Fe₂MnSb (Fm3̄m) was studied in r²SCAN, where its reflectance at 450 nm equals 50 %, its reflectance at 550 nm equals 52 %, its reflectance at 633 nm equals 51 % and its reflectance at 650 nm equals 51 %.
InLa₂O₂ (I4/mmm) was studied in r²SCAN, where its modulus of rigidity equals 31.3 GPa, its modulus of elasticity in tension equals 79.1 GPa, its Poisson's ratio equals 0.26, its theoretical density equals 5.93 g/cc, its modulus of hydrostatic compression equals 54.9 GPa and its Ranganathan–Ostoja-Starzewski anisotropy index equals 0.67.
Within r²SCAN, GeNi₈Si₂ (Immm) is found to have a ρλ along the worst axis of 21.2 ×10⁻¹⁶ Ω m².
Sc3IrC4 (C2/m) was studied in r²SCAN, where its calculated bandgap energy equals 0.00 eV.